compound & space group & functional & result \\
\hline
Ag$_{2}$GaSnTe$_{4}$ & Fmm2, #42 & r2SCAN+rVV10 & C44 15.8 GPa; C55 16.2 GPa; C66 8.5 GPa \\
YbPdSn$_{2}$ & Cmcm, #63 & r2SCAN & C11 135 GPa; C12 46.3 GPa; C13 76.5 GPa; C22 106 GPa; C23 46.9 GPa; C33 103 GPa \\